Computed values

Task: estimate the r²SCAN result for the zirconium selenide Zr2Se (space group #129).
Answer: resistivity × MFP, worst axis 66.6 ×10⁻¹⁶ Ω m² and degree of spin polarization of the current 38 %

Task: estimate the r²SCAN result for the Ti-Ni-Pd compound TiNiPd (space group #12).
Answer: resistivity × MFP, worst axis 18.0 ×10⁻¹⁶ Ω m²

Task: estimate the r²SCAN result for Ni4Al3Si (space group R3).
Answer: resistivity × MFP, worst axis 17.7 ×10⁻¹⁶ Ω m²

Q: What does r2SCAN+rVV10 give for the indium gallium telluride InGa2Te4 (space group #111)?
A: The resistivity × MFP, worst axis is 50.6 ×10⁻¹⁶ Ω m².

Q: What does r²SCAN give for the Y-Pd-In-Al compound Y3PdIn2Al3 (space group #189)?
A: The resistivity × MFP, worst axis is 39.6 ×10⁻¹⁶ Ω m².

Q: What does r2SCAN+rVV10 give for Ag2BaAsSe4 (space group #23)?
A: The resistivity × MFP, worst axis is 49.9 ×10⁻¹⁶ Ω m².

Q: What does r²SCAN give for the Au-In-Bi compound Au3InBi (space group #11)?
A: The resistivity × MFP, worst axis is 15.6 ×10⁻¹⁶ Ω m².

Task: estimate the r2SCAN+rVV10 result for the nickel chromium telluride NiCr2Te6 (space group #162).
Answer: resistivity × MFP, worst axis 51.3 ×10⁻¹⁶ Ω m²

Q: What does r²SCAN give for the Mg-Zr-Bi compound MgZrBi (space group #129)?
A: The resistivity × MFP, worst axis is 576 ×10⁻¹⁶ Ω m².

Q: What does r²SCAN give for Co5Ni4Pt (space group P1)?
A: The resistivity × MFP, worst axis is 11.0 ×10⁻¹⁶ Ω m² and the degree of spin polarization of the current is 76 %.

Task: estimate the r²SCAN result for the Ca-La-Pt compound CaLa2Pt9 (space group #166).
Answer: resistivity × MFP, worst axis 32.9 ×10⁻¹⁶ Ω m²

Task: estimate the r²SCAN result for the Zr-Co-Ir-Cu compound Zr8Co2IrCu (space group #21).
Answer: resistivity × MFP, worst axis 23.4 ×10⁻¹⁶ Ω m² and degree of spin polarization of the current 3 %